compound & symmetry & theory & remark & result \\
\hline
triclinic F2 Mn1 Na2 O4 S1 & P-1, No. 2 & r2SCAN & - & unit cell volume 252.4 Å³; number of formula units Z 2 \\
orthorhombic Al1 Hg1 N1 O1 & Pmma, No. 51 & PBEsol & - & conventional cell volume (Z = 2) 126.8 Å³ \\
hexagonal Co3 Hf2 Mn1 & P63/mmc, No. 194 & r2SCAN & not the ground state & unit cell volume (Z = 2) 168.5 Å³ \\
AlB2-type scandium diboride & - & r2SCAN & - & unit cell volume (Z = 1) 30.15 Å³ \\
trigonal Hg3 Mg1 Se3 Te1 & P3m1, No. 156 & MACE-MPA-0 (machine-learned potential) & - & unit cell volume (8 atoms) 252.4 Å³ \\
orthorhombic NiS2 (nickel disulfide) & Pnnm, No. 58 & PET-OMat-S (machine-learned potential) & - & unit cell volume (6 atoms) 90.45 Å³; volume per atom 15.07 Å³ \\
phenakite-type Be2GeO4 & - & HSE06 & - & volume of the unit cell (hexagonal axes, Z = 18) 1184 Å³; volume per atom 9.400 Å³ \\
monoclinic Cu2 Pb1 S3 & Cc, No. 9 & PET-OMAD-S (machine-learned potential) & - & unit cell volume (Z = 4) 493.1 Å³ \\